Computed values

K2Mg(CO3)2·4H2O (P21/c) by r²SCAN+rVV10 => number of 3p electrons per potassium atom in filled states 6.0, band center ε_3p − E_VBM of occupied K states -11.42 eV, number of 1s electrons per hydrogen atom in filled states 0.4, band center ε_1s − E_VBM of occupied H states -7.13 eV, number of 2p electrons per carbon atom in filled states 1.4, band center ε_2p − E_VBM of occupied C states -5.51 eV